Simulation summary

TiMo3 (space group P4/mmm); DFT-PBEsol; conventional cell volume (4 atoms) 60.90 Å³